DFT results

## Zn2SnSe4 (I-42m)
r2SCAN results
E_f: -0.65 eV per atom

## RbLiLa2Te4 (Cmcm)
r²SCAN+rVV10 results
E_f: -1.67 eV per atom

## HfZn3S5 (Pm)
r²SCAN+rVV10 results
E_f: -1.23 eV per atom

## Cs2LiFeCl6 (Fm-3m)
SevenNet-l3i5 (machine-learned potential) results
remark: not the ground state
E_f: -1.50 eV per atom

## MnSeS (P-3m1), 4 + 4 superlattice
mBEEF results
remark: doubtful: it includes the strain energy of another functional's geometry
E_f: -0.58 eV per atom

## Ag2Mg3Sc (P63/mmc)
r2SCAN results
E_f: -0.15 eV per atom

## Ta7C6Bi2 (P-3m1)
r2SCAN results
E_f: -0.52 eV per atom

## stannite ZnAg2SiSe4
PET-OMat-S (machine-learned potential) results
E_f: -0.36 eV per atom

## TiZr2Hf2O10 (R3m)
r2SCAN results
E_f: -3.64 eV per atom

## Pt4Lu3 (R-3)
r2SCAN results
E_f: -1.32 eV per atom

## AlAuAg2F6 (C2/m)
r2SCAN results
E_f: -2.17 eV per atom

## GaRh2Ca8 (Cm)
r2SCAN results
E_f: -0.26 eV per atom

## Nd2B6O10(OH)4·H2O (C2/c)
r²SCAN+rVV10 results
E_f: -2.42 eV per atom

## D019 SnMn3
r2SCAN results
E_f: -0.04 eV per atom

## Ru5FeV6 (Immm)
r2SCAN results
E_f: -0.28 eV per atom

## α-BeCl2 (Ibam)
HSE06+D3 results
E_f: -1.59 eV per atom
experiment: formation enthalpy = -494 kJ/mol (SiS2 type)